First-principles data

Formula; Space group; System; Functional; Remark; Result
ordered Sr0.5Ca0.5Zn5; Pmmm, #47; -; r2SCAN; -; "interband imaginary permittivity ε″ at 3 eV 13; interband imaginary permittivity ε″ at 5 eV 4.7"
Ca3MgMnO6; R-3c, #167; -; r2SCAN+U; -; "dNN(Mn–O) 1.91 Å; dNN(Mg–O) 2.12 Å; dNN(Ca–O) 2.34 Å"
TiTa2Ir; P42/mmc, #131; -; r2SCAN; -; "unsigned quadrupole coupling constant (QCC) of Ta 1503 MHz; highest pure quadrupole resonance frequency of tantalum 320 MHz"
TiPoO4; P21; -; r2SCANh; -; E_f -2.12 eV atom⁻¹
cubic perovskite SrSiO3; -; at 10 gigapascals; PBEsol; without LO-TO splitting; highest phonon wavenumber at q = 0 (without LO–TO splitting) 682 1/cm
Cu4Au3Zn4; Immm, #71; -; r2SCAN; -; "real part of the dielectric constant at a wavelength of 633 nm -17; absorptive part ε2 of the complex permittivity for 633 nm light 5.5"
ScCuAu2; Pmmn, #59; -; r2SCAN; -; E_f -0.56 eV atom⁻¹
Zr2TiRu3; P4/mmm, #123; -; r2SCAN; -; "electron occupation of the 4d subshell per zirconium atom 2.9; band center ε_4d − EF of occupied Zr states -3.00 eV; electron occupation of the 3d subshell per titanium atom 2.7; band center ε_3d − EF of occupied Ti states -2.66 eV; electron occupation of the 4d subshell per ruthenium atom 7.4; band center ε_4d − EF of occupied Ru states -2.87 eV"
Rb2CaFeF6; I4/mmm, #139; -; r2SCAN+U; -; "effective density of states in the valence band at room temperature 1.8e+21 cm⁻³; absolute energy difference between the majority- and minority-spin VBMs 1.84 eV"
lithium niobate-type MgTiO3; -; F substituting for O; r2SCAN with HSE06 band edges; further charges may be stable; "zero-phonon line for hole capture in charge state 0 4.12 eV; reorganization energy for hole capture by the q = 0 defect 0.92 eV; avg. phonon energy (h⁺ capture at q = 0) 81 meV; lower bound on the Huang–Rhys factor S for hole capture in charge state 0 11.3; classical activation barrier to radiationless hole capture at a centre of charge 0 2.78 eV; emission maximum assuming radiative hole capture by a center of charge 0 3.20 eV"
Sr4Mg6F19; I23, #197; -; r2SCAN; may be too low, without LO-TO splitting; high-frequency edge of the phonon DOS 514 1/cm
Ba3Sr2Si2N6; C2/c, #15; free carriers (electrons); HSE06 with spin–orbit coupling; -; "thermopower at 600 K for a doping level of 1e+18 cm⁻³ -496 μV K⁻¹; thermopower at 600 K for a doping level of 1e+19 cm⁻³ -300 μV K⁻¹; thermopower at 600 K for a doping level of 1e+20 cm⁻³ -124 μV K⁻¹"